Simulation summary

Within r²SCAN, hexagonal RbZnF3 (P63/mmc) is found to have a unit-cell volume of 432.6 Å³ and a number of formula units Z of 6.

Within AM05, C1 N1 Nb1 Ti1 (P3m1) is found to have a unit cell volume of 42.64 Å³, a number of formula units Z of 1 and a volume per atom of 10.66 Å³.

Within OFR2, Co1 Ni2 (P-3m1) is found to have a unit cell volume (3 atoms) of 31.26 Å³.

Within GFN1-xTB (tight binding), Si-II is found to have a volume of the unit cell of 67.30 Å³ and a number of atoms in the cell of 4.

Within r²SCAN, YNiSi2 (Cmcm) is found to have a unit cell volume (Z = 4) of 258.2 Å³.

Within r2SCAN+rVV10, Br4 Ge1 Mg1 (C2/m) is found to have a conventional cell volume (Z = 2) of 335.4 Å³.

Within r²SCAN, Ge1 Pt1 Zn1 (Pnma) is found to have a volume of the conventional unit cell (Z = 4) of 195.0 Å³ and a volume per atom of 16.25 Å³.

Within PET-OMat-S (machine-learned potential), fcc Cu is found to have a cell volume of 47.13 Å³ and a number of atoms in the cell of 4.

Cu1 Mg2 (P-3m1) was studied in DFT-LDA, where its cell volume (6 atoms) equals 104.8 Å³.

BaSbAsO6 (P312) was studied in HSE, where its unit-cell volume (Z = 1) equals 131.4 Å³ and its volume per atom equals 14.60 Å³.

K2 Ni2 O5 Rb4 (P42/mnm) was studied in PBE+U, where its unit cell volume (Z = 2) equals 568.4 Å³ and its volume per atom equals 21.86 Å³.

Ga2 Ge3 Se3 Te3 (R3m) was studied in r2SCAN+rVV10, where its unit-cell volume (hexagonal axes) equals 820.4 Å³ and its number of formula units Z equals 3.

Mo1 N3 Zr2 (Immm) was studied in GGA-PBE, where its conventional cell volume equals 137.8 Å³, its number of atoms in the cell equals 12 and its volume per atom equals 11.48 Å³.

Within WC, HgAs2O6 (P-31m) is found to have a cell volume V (9 atoms) of 104.8 Å³ and a volume per atom of 11.65 Å³.

Within r²SCAN, Ir1 Pd2 Sc5 (I4/mcm) is found to have a cell volume of 633.9 Å³ and a number of atoms in the cell of 32.

Within GGA-PBEsol, ordered Cd0.25Zn0.5Hg0.25S0.75Se0.25 (P1) is found to have a cell volume of 365.3 Å³ and a number of atoms in the cell of 16.

Within r2SCAN+rVV10, Ba1 Cr1 Te2 (Cmcm) is found to have a volume of the unit cell of 550.9 Å³ and a number of formula units Z of 4.

Within GGA-PBE, Nb1 O8 Ti1 Zr2 (P-4m2) is found to have a unit cell volume of 132.1 Å³ and a number of atoms in the cell of 12.

BeSi2C2 (P3m1) was studied in r²SCAN, where its unit cell volume equals 52.10 Å³ and its number of atoms in the cell equals 5.

Cu3Au-type PtCu3 was studied in PET-OMAD-S (machine-learned potential), where its cell volume equals 49.28 Å³ and its number of atoms in the cell equals 4.

Within GGA-PBE, P3 Sn1 (R-3m) is found to have a conventional cell volume (hexagonal axes, Z = 6) of 519.2 Å³ and a volume per atom of 21.63 Å³.

As4 S3 Se2 (P21/m) was studied in r2SCAN+D4, where its unit cell volume (18 atoms) equals 480.6 Å³.

Cr4 La1 Nd3 O12 (Pm) was studied in PBE+U, where its cell volume V equals 241.4 Å³ and its number of formula units Z equals 1.

Within SevenNet-0 (machine-learned potential), C2 Cr1 Ti1 (P4/mmm) is found to have a unit cell volume (4 atoms) of 37.12 Å³.